Calculated properties

We ran HSE06 with spin–orbit coupling on electrons in Ba3Ti2O7 (Fmm2) and found that its Seebeck coefficient α for a doping density of 1e+18/cm³ at 600 K is -658 μV K⁻¹, its Seebeck coefficient α for a doping density of 1e+19/cm³ at 600 K is -460 μV K⁻¹, its Seebeck coefficient α for a doping density of 1e+20/cm³ at 600 K is -264 μV K⁻¹ and its Seebeck coefficient α for a doping density of 1e+21/cm³ at 600 K is -82 μV K⁻¹.
We ran HSE06 with spin–orbit coupling on positive charge carriers (holes) in ordered Mg0.2Hg0.8Te (I-4m2, tetragonal) and found that its Seebeck coefficient α for a doping density of 1e+18/cm³ at 600 K is -26 μV K⁻¹, its Seebeck coefficient α for a doping density of 1e+19/cm³ at 600 K is 312 μV K⁻¹, its Seebeck coefficient α for a doping density of 1e+20/cm³ at 600 K is 157 μV K⁻¹ and its Seebeck coefficient α for a doping density of 1e+21/cm³ at 600 K is 50 μV K⁻¹.
When mobile electrons in silver zinc tin sulfide (Ag2ZnSnS4) (I-4, tetragonal) is calculated with r²SCAN with spin–orbit coupling, the Seebeck coefficient α for a doping density of 1e+18/cm³ at 600 K is -356 μV K⁻¹, the Seebeck coefficient α for a doping density of 1e+19/cm³ at 600 K is -173 μV K⁻¹ and the Seebeck coefficient α for a doping density of 1e+20/cm³ at 600 K is -58 μV K⁻¹.
When electrons in rock-salt HfC (Fm-3m) is calculated with r²SCAN with spin–orbit coupling (remark: The undoped crystal's own electrons and holes change the coefficient by 10 μV/K or more up to 10²¹ per cm³ at 300 K, up to 10²¹ at 600 K and up to 10²¹ at 900 K, and the second set's often at heavier doping and lower temperature too. Those values hang on the overlap, and on giving electrons and holes the same relaxation time. r2SCAN can close a real gap. HSE06 gives these bands no gap), the Seebeck coefficient α for a doping density of 1e+18/cm³ at 600 K is -19 μV K⁻¹, the Seebeck coefficient α for a doping density of 1e+19/cm³ at 600 K is -19 μV K⁻¹, the Seebeck coefficient α for a doping density of 1e+20/cm³ at 600 K is -19 μV K⁻¹ and the Seebeck coefficient α for a doping density of 1e+21/cm³ at 600 K is -20 μV K⁻¹.